Computed values

Q: What does r²SCAN give for the (010) surface of BaAg2CuV2O8 (space group P-1) (ending in O over O, Ag and AgVO)?
A: The occupied surface-state energy relative to the VBM is 0.24 eV and the direction-averaged surface stress (tensile positive) is 1.0 N/m.

Task: estimate the r²SCAN result for a (111) slab of Li4GeO4 (space group Cmcm) (terminated by O over Li and 2 Li).
Answer: occupied surface-state energy relative to the VBM 0.37 eV, empty surface state depth below EC 0.19 eV and direction-averaged surface stress (tensile positive) 0.0 N/m

Task: estimate the r²SCAN result for a (001) slab of LaAgTiO4 (space group P4/nmm) (terminated by Ag over O).
Answer: occupied surface-state energy relative to the VBM 0.13 eV and direction-averaged surface stress (tensile positive) 1.6 N/m

Q: What does r²SCAN give for a (100) slab of SrY2O4 (space group Cmcm) (terminated by SrY2O4 over SrY2O4)?
A: The occupied surface-state energy relative to the VBM is 0.23 eV, the empty surface state depth below EC is 0.18 eV and the direction-averaged surface stress (tensile positive) is -0.1 N/m.

Task: estimate the r²SCAN result for a (1-10) slab of Cs4B9S9 (space group P-1) (terminated by S over Cs).
Answer: occupied surface-state energy relative to the VBM 0.30 eV and direction-averaged surface stress (tensile positive) 0.2 N/m

Task: estimate the r²SCAN result for a (100) slab of Y2P4O13 (space group C2221) (terminated by half a layer of O over 2 O (out of PO2), half a layer of Y2P2O4, P (out of PO2), half a layer of O and O).
Answer: occupied surface-state energy relative to the VBM 1.04 eV, empty surface state depth below EC 0.11 eV and direction-averaged surface stress (tensile positive) 0.8 N/m